According to rMS-RPBEl, TaSn4S10 (#164) has a calculated energy gap of 0.0 eV. According to DFT-r2SCAN, FePt4 (#87) has a calculated energy gap of 0.0 eV. According to DFT-r2SCAN, BaAuMg2Si (#107) (cell parameters taken from BaAuIn2Si) has a calculated energy gap of 0.0 eV. At the r2SCAN+U+rVV10 level, MnTcCl6 (#5) shows a calculated energy gap of 1.7 eV.